With r2SCAN+rVV10, we obtain for triclinic IrAuF6 (No. 2) an average on-site IFC (Au) of 179 N/m, an average on-site IFC (Ir) of 809 N/m and an average on-site IFC (F) of 152 N/m.
Calculations on LiMg(NH3)2(BH4)3 (P63/m) with r²SCAN yield an average on-site IFC (Li) of 25 N/m, an average on-site IFC (Mg) of 136 N/m, an average on-site IFC (B) of 501 N/m, an average on-site IFC (N) of 819 N/m and an average on-site IFC (H) of 186 N/m.